Computed values

When the N_{O}-Sn_{In} complex in IGZO (P2/m, #10) (ordered arrangement of the alloy atoms) is calculated with r2SCAN meta-GGA, the transition level above valence band (+1/0) is 0.23 eV.

When a F_{O} center in lithium triniobate (Cmcm, #63) (4c site (0, 0.92, 0.25)) is calculated with r²SCAN with HSE06 band edges (remark: further charges may be stable), the transition level above valence band (+1/0) is 3.89 eV.

We ran HSE06 hybrid DFT on Sb on Ge's site in amorphous GeO2 (mean over sites) (remark: this method failed its lab check; a learned potential made the glass) and found that its transition level above valence band (+1/0) is 3.26 eV, its transition level below conduction band (+1/0) is 1.96 eV, its transition level above valence band (0/-1) is 3.16 eV, its transition level below conduction band (0/-1) is 2.07 eV, its transition level above valence band (+1/-1) is 3.21 eV and its transition level below conduction band (+1/-1) is 2.01 eV.

When Fe on Zn's site in SrZnPF (P4/nmm) is calculated with DD-RSH-CAM, the transition level above valence band (+1/0) is 0.59 eV and the transition level below conduction band (+1/0) is 1.66 eV.

When an O_{i} center in silver aluminate (Pna21, #33) is calculated with r²SCAN with HSE06 band edges, the transition level above valence band (+1/0) is 0.90 eV, the transition level below conduction band (+1/0) is 1.49 eV, the transition level above valence band (-1/-2) is 2.33 eV and the transition level below conduction band (-1/-2) is 0.06 eV.

When a H_{i} center in Bi3LuO6 (R-3, #148) is calculated with r²SCAN with HSE06 band edges, the transition level above valence band (+1/-1) is 2.50 eV and the transition level below conduction band (+1/-1) is 0.95 eV.

We ran HSE06 hybrid DFT on a F_{Se} center in CuLa3SiSe7 (P63, #173) (6c site (0.11, 0.58, 0.73)) and found that its transition level above valence band (+1/-1) is 1.88 eV and its transition level below conduction band (+1/-1) is 0.39 eV.

We ran r²SCAN with HSE06 band edges on a V_{As} center in chalcopyrite zinc silicon arsenide (I-42d, #122) and found that its transition level above valence band (+1/0) is 0.53 eV, its transition level below conduction band (+1/0) is 1.23 eV, its transition level above valence band (0/-1) is 0.57 eV, its transition level below conduction band (0/-1) is 1.20 eV, its transition level above valence band (-1/-2) is 1.32 eV and its transition level below conduction band (-1/-2) is 0.45 eV.